Calculated properties

| crystal | symmetry | method | reflectance (450 nm) [%] | reflectance (550 nm) [%] | reflectance (633 nm) [%] | reflectance (650 nm) [%] |
|---|---|---|---|---|---|---|
| TbAg2In | Fm-3m | r2SCAN | 49 | 60 | 54 | 54 |